Q: What does r2SCAN+rVV10 give for In₆ScTh (Fm-3m, cubic)?
A: The V/N is 24.5 Å^3/atom.

Q: What does DFT (r2SCAN) give for MnZnS₂ (P3m1, trigonal)?
A: The calculated E_g^dir is 2.48 eV.